{"formula": "GaNiYb", "sg": "Pnma", "xc": "r²SCAN", "N(EF) including spin-orbit coupling [per eV per atom]": 1.72}
{"formula": "Au4Bi3Sn2", "sg": "C2/m", "xc": "r²SCAN+rVV10", "N(EF) including spin-orbit coupling [per eV per atom]": 0.42}
{"formula": "AgBi2S5Sn", "sg": "Cmc21", "xc": "r²SCAN+rVV10", "N(EF) including spin-orbit coupling [per eV per atom]": 0.32}
{"formula": "Al5Ir3La", "sg": "Pnma", "xc": "r²SCAN", "N(EF) including spin-orbit coupling [per eV per atom]": 0.42, "spin-orbit-corrected cohesive energy E_coh [eV per atom]": 5.48}
{"formula": "Na2PaS4Ti", "sg": "P2/m", "xc": "r²SCAN", "N(EF) including spin-orbit coupling [per eV per atom]": 0.04}
{"formula": "Bi2PTi6", "sg": "P-62m", "xc": "r²SCAN", "N(EF) including spin-orbit coupling [per eV per atom]": 0.91}
{"formula": "Cu2SnTi", "sg": "Pmmn", "xc": "r²SCAN", "N(EF) including spin-orbit coupling [per eV per atom]": 0.60}
{"formula": "Ca8Pt2In", "sg": "C2/m", "xc": "r²SCAN", "N(EF) including spin-orbit coupling [per eV per atom]": 0.62}